Calculated properties

According to GGA-PBEsol, GeSi7 (P-4m2) has a cell volume V of 165.2 Å³, a number of formula units Z of 1 and a volume per atom of 20.65 Å³.

According to r²SCAN, MgPtMoO6 (P312) has a unit cell volume of 100.2 Å³, a number of formula units Z of 1 and a volume per atom of 11.13 Å³.

At the SevenNet-l3i5 (machine-learned potential) level, MgHgS2 (Pmc21) shows a unit cell volume of 200.4 Å³ and a number of formula units Z of 2.

According to r2SCAN+rVV10, beta-V2O5 (P21/m) has a volume of the conventional unit cell (Z = 2) of 156.0 Å³.